Crystal & Space group & System & Theory & Remark & Result \\
\hline
ordered zinc blende In0.5Ga0.5As & - & H_i diffusion, 1+ charge state & HSE06 & - & ΔE_m ([0 1 0] direction) 0.71 eV \\
L12 Ni3Ge & - & absolute temperature 600 K & r²SCAN & metallic, and in good metals electrons carry most of the heat; by r2SCAN, their part is 19 W/(m K) at 300 K; the lattice part leaves out scattering by electrons, so may be too high & phononic part of the thermal conductivity 5.7 W/mK; phonon thermal conductivity of the isotopically pure crystal 5.8 W/mK; lattice thermal conductivity at a crystallite size of 100 nm 5.0 W/mK; lattice thermal diffusivity 1.5 mm²/s; isochoric heat capacity per unit volume 3.68 MJ/(m³ K); heat-capacity-weighted anharmonic linewidth (% of frequency) 3.4 \\
Ba2Ca2BiPO & I4mm & - & r2SCAN + SOC & The undoped crystal's own electrons and holes change the coefficient by 10 μV/K or more up to 10¹⁸ per cm³ at 300 K, up to 10¹⁹ at 600 K and up to 10¹⁹ at 900 K, and the second set's often at heavier doping and lower temperature too. Those values hang on the gap, and on giving electrons and holes the same relaxation time. r2SCAN usually makes a gap too narrow. HSE06 gives these bands a gap of 0.37 eV & Seebeck coefficient S_a of the undoped material at 600 K -2 μV/K; Seebeck coefficient S_a of the undoped material at 900 K -2 μV/K; thermopower S (undoped, c direction, 300 K) -283 μV/K; thermopower S (undoped, c direction, 600 K) -243 μV/K; thermopower S (undoped, c direction, 900 K) -197 μV/K \\
Sc2IrIn8 & P4/mmm & - & r²SCAN & - & R at λ = 450 nm 58 %; R at λ = 550 nm 62 %; R at λ = 633 nm 62 %; R at λ = 650 nm 63 % \\
BaSc2Si3O10 & P21/m & neutral Sc vacancy, Sc-rich & r²SCAN & - & defect formation energy 15.04 eV \\
Ca2SnS3 & Immm & - & r²SCAN & has imaginary modes & largest imaginary phonon frequency -88 cm⁻¹; maximum phonon frequency 320 cm⁻¹; highest zone-center longitudinal optical phonon frequency 320 cm⁻¹ \\
interface of SrTiO3 with KTaO3 on a (001) Sr0.5Pb0.5TiO3 substrate & - & - & a dielectric-dependent hybrid + SOC & this method failed a lab check: barrier for electrons & ΔE_c (KTaO3 relative to SrTiO3) -0.086 eV \\
Ag3InZrTe4 & P-43m & - & r2SCAN+rVV10 & - & n-type DOS effective mass 1.7 mₑ; electron effective density of states (Nc) at 300 K 5.5e+19 cm^-3; energy separation to the next conduction band 0.40 eV; hole effective mass m_h* 4.0 mₑ; hole density-of-states effective mass 12 mₑ; effective density of states for holes at T = 300 K 1e+21 cm^-3 \\
cubic perovskite strontium metasilicate & - & Zr replacing Sr, 1 out of 8 & r²SCAN & doubtful: the moment doesn't fit the electron count, so bands are partly filled on this k-mesh & total spin moment per cell 1.514 μ_B; largest atomic spin magnetic moment 1.130 μ_B \\
NaAu3O4 & C2/m & - & r²SCAN & - & total magnetic moment per atom 0.00 μB per atom \\
Cs2Ir2Cu4P5 & I4/mmm & - & PBEsol & - & formation energy from the elements -0.37 eV atom⁻¹ \\
Cu2Cr3HfS8 & Pmna & at 600 K & r²SCAN & metallic, and in good metals electrons carry most of the heat; the lattice part leaves out scattering by electrons, so may be too high & phononic part of the thermal conductivity 3.7 W/mK; phonon thermal conductivity of the isotopically pure crystal 3.7 W/mK; lattice thermal conductivity at a crystallite size of 100 nm 1.9 W/mK; lattice thermal diffusivity 1.6 mm²/s; isochoric heat capacity per unit volume 2.26 MJ/(m³ K); heat-capacity-weighted anharmonic linewidth (% of frequency) 2.9 \\
NpH2Cl8 & C2/m & - & r2SCAN+rVV10 & - & μ_0M_s 0.042 T \\
Ti2VMn5B2 & P4/mbm & - & r²SCAN & - & abs(C_Q) for V 2.53 MHz; frequency of the uppermost V NQR line 0.542 MHz; V_zz(B) -0.29 ×10²¹ V/m²; asymmetry parameter of the electric field gradient at B 0.33; abs(C_Q) for B 0.289 MHz; frequency of the uppermost B NQR line 0.147 MHz \\
ordered FrBr0.4Cl0.6 & C2/m & - & r2SCAN+rVV10 & - & energy above hull (E_hull) 81 meV per atom; density 4.95 g cm⁻³; energy of formation including the spin-orbit interaction -2.077 eV atom⁻¹ \\
Ba5Ho8Zn4O21 & I4/m & - & r²SCAN & - & second-order elastic constant C16 6.8 GPa \\
C11H12Cl4CuN2 & C2/c & - & r2SCAN+rVV10 & - & abs(C_Q) for Cu 75.0 MHz; frequency of the uppermost Cu NQR line 37.5 MHz \\
YMnInTe3 & Cmcm & - & r2SCAN+rVV10 & - & n-type DOS effective mass 3.4 mₑ; electron effective density of states (Nc) at 300 K 1.6e+20 cm^-3; spacing of the two lowest conduction bands in the spin channel of the CBM 0.00 eV; hole effective mass m_h* 0.62 mₑ; hole density-of-states effective mass 1.1 mₑ; effective density of states for holes at T = 300 K 2.8e+19 cm^-3 \\
MnV3N4 & Pm-3m & - & r²SCAN & - & density 6.09 g cm⁻³; signed distance to the hull of all other phases (positive above) 114 meV per atom; crystal binding energy relative to isolated atoms 5.60 eV atom⁻¹; DOS at the Fermi level 0.61 per eV per atom \\
LaAsSe & P21/m & - & r2SCAN+rVV10 & - & DOS at the Fermi level 0.013 per eV per atom \\
TiCuAl & Cmcm & - & r²SCAN & - & Fermi-level DOS projected onto Ti 3d orbitals (per eV per Ti atom) 1.03; Fermi-level DOS projected onto Cu 3d orbitals (per eV per Cu atom) 0.091; Fermi-level DOS projected onto Al 3p orbitals (per eV per Al atom) 0.17 \\
barium pentatitanate & P2_1/c & one barium and one titanium atom with their lattice sites swapped, charge: 0 & r²SCAN & ends as another defect, in which an exchanged atom lies far from the site that it was given & antisite pair formation energy (nearby sites) 3.03 eV \\
Tl3Br7Cl & Cm & - & r2SCAN+rVV10 & - & energy above hull (E_hull) 68 meV per atom; crystal binding energy relative to isolated atoms 2.30 eV atom⁻¹; density 5.69 g cm⁻³; energy of formation including the spin-orbit interaction -0.571 eV atom⁻¹ \\
Sc5Co2In2Ga & P4/mbm & - & r²SCAN & - & V_zz(Co) 5.74 ×10²¹ V/m²; asymmetry parameter of the electric field gradient at Co 0.37; abs(C_Q) for Co 58.3 MHz; frequency of the uppermost Co NQR line 12.3 MHz; V_zz(In) -6.10 ×10²¹ V/m²; asymmetry parameter of the electric field gradient at In 0.32 \\